Calculated properties

C$_{13}$H$_{16}$AgBrN$_{2}$ (space group P$\bar{1}$) | r²SCAN+rVV10 | C24: -0.4 GPa | C25: 0.8 GPa | C26: -3.8 GPa | C34: -1.5 GPa | C35: 1.0 GPa | C36: -2.4 GPa